Calculated properties

Ti2Ni2RhIrGa2 (space group P-4m2) was studied in DFT-r2SCAN, where its Ir 5d electron count per atom (filled states) equals 8.0, its Ir 5d-band center vs. VBM (occupied states) equals -3.67 eV, its Ga 4s electron count per atom (filled states) equals 1.2, its Ga 4s-band center vs. VBM (occupied states) equals -7.94 eV, its Ga 4p electron count per atom (filled states) equals 2.6 and its Ga 4p-band center vs. VBM (occupied states) equals -4.07 eV. Within r²SCAN+rVV10, Y$_4$SnPSe$_2$ (space group P2/m) is found to have a CIELAB lightness L* of 63, an a* of 2, a CIELAB b* of -2 and a CIE 1976 a,b chroma of 2. Within r²SCAN with HSE06's shift, amorphous In86Zn14 oxide (remark: a learned potential made the glass) is found to have a real part of the refractive index at 633 nm of 2.182. Within r²SCAN+rVV10, MgCr2Te4 (space group Fd-3m) is found to have an absolute value of the spin moment μ$_S$ at the Cr site (SOC included) of 3.17 μ_B and a total spin moment (SOC included) of 6.02 μB per formula unit. Within DFT-r2SCAN, Hf$_4$Al$_3$ (space group P6/mmm) is found to have a real permittivity ε′ at 633 nm of -4.7 and an imaginary relative permittivity (2nk) at 633 nm of 30. BaMgSn (space group Pnma) was studied in DFT-r2SCAN, where its elastic stiffness constant C$_{44}$ equals 35.3 GPa, its elastic stiffness constant C$_{55}$ equals 24.0 GPa and its elastic stiffness constant C$_{66}$ equals 30.8 GPa. Within HISS+SOC, a 2D form of ordered W$_{0.8}$Mo$_{0.2}$S$_{1.2}$Te$_{0.8}$ (space group Cm) (2-layer stack) (remark: doubtful) is found to have a surface electron affinity of 3.40 eV. Within r²SCAN+rVV10, K$_3$Po$_2$S (space group P$\bar{6}$2m) is found to have an absorption cross section per particle volume (C$_{abs}$/V) for a small sphere immersed in water, 400 to 700 nm of 27 μm²/μm³ and an absorption cross section per particle volume (C$_{abs}$/V) for a small sphere immersed in water, 700 to 1350 nm of 0.86 μm²/μm³. Within DFT-HSE06, Zr6RuTeSe (space group P-6) is found to have a density of electronic states g(E) within roughly 0.2 eV on either side of the Fermi level of 0.505 states/eV per atom. Within DFT-r2SCAN, ordered In$_{2.5}$Ga$_{0.5}$S$_4$ (space group I$\bar{4}$) is found to have an average volume per atom of 23.4 Å^3/atom. Within DFT-r2SCAN, GaPOS3 (space group P1) is found to have a V$_{zz}$ at the O nucleus of 11.4 ×10²¹ V/m², an EFG asymmetry (O) of 0.27, a magnitude of the O quadrupole coupling constant of 7.03 MHz and a highest NQR transition frequency for O of 2.08 MHz. Within DFT-r2SCAN, Ba$_2$Ag$_3$Al$_5$ (space group Ibam) is found to have a Ba 5p electron count per atom (filled states) of 6.0, an occupied Ba 5p band center relative to the Fermi level of -13.37 eV, an Ag 4d electron count per atom (filled states) of 9.8, an occupied Ag 4d band center relative to the Fermi level of -5.27 eV, an Al 3p electron count per atom (filled states) of 2.5 and an occupied Al 3p band center relative to the Fermi level of -2.39 eV.